Calculated properties

Calculations on ZnSe with GAM yield a unit-cell volume (Z = 4) of 198.8 Å³.
Calculations on monoclinic Ag3InGa2O6 [No. 12] with DFT (LDA) yield a unit-cell volume of 298.1 Å³ and a number of formula units Z of 2.
With DFT-PBE, we obtain for triclinic Zr7As4O8 [No. 2] a unit-cell volume (19 atoms) of 322.0 Å³.
Calculations on trigonal ZnCd5S2Te4 [No. 156] with Stillinger-Weber (force field) yield a unit-cell volume (Z = 1) of 357.5 Å³ and a volume per atom of 29.79 Å³.